Computed values

RbLi2VO4 (I-42m, #121) by PET-MAD-S 1.6 (machine-learned potential) (remark: without LO-TO splitting) -> highest phonon wavenumber at q = 0 (without LO–TO splitting) 822 1/cm
La4Ru4Si3Ge (I4mm, #107), under 1.5 GPa pressure by r²SCAN (remark: without LO-TO splitting) -> highest phonon wavenumber at q = 0 (without LO–TO splitting) 357 1/cm
Bi4O7 (P-1, #2) by r²SCAN (remark: without LO-TO splitting) -> highest phonon wavenumber at q = 0 (without LO–TO splitting) 650 1/cm
Li2ZrTeO6 (R3, #146) by r²SCAN (remark: without LO-TO splitting) -> highest phonon wavenumber at q = 0 (without LO–TO splitting) 810 1/cm